Simulation summary

compound, space group, system, functional, result
monoclinic La8Mg3Co2, C2/m, -, r2SCAN, E_f 0.00 eV/atom
orthorhombic Li3BaHoO4, Pnma, -, r2SCAN, density 5.84 g/cm3; energy above the lowest-energy combination of other phases 3 meV/atom
monoclinic VMoS2Se2, C2/m, -, LDA, average DOS within approximately ±0.2 eV of the Fermi level 0.518 states/eV per atom
monoclinic CaZnAs, C2/m, "(001) facet, slab thickness = 12.7 Å", PBEsol, specific surface energy 0.47 J/m^2